[HSE06+BSE] SrCaW2O8 (I-4): binding energy of the first direct exciton = 1.736 eV, photon energy of the first optically allowed exciton resonance = 4.582 eV, refractive index at 589 nm including excitonic effects = 1.981
[PET-MAD-S 1.6 (machine-learned potential)] tetragonal Pd7In (I4/mmm, No. 139), +3% uniaxial deformation along [100]: lowest Γ-point phonon frequency excluding acoustic modes (imaginary reported as negative) = 89.89 cm⁻¹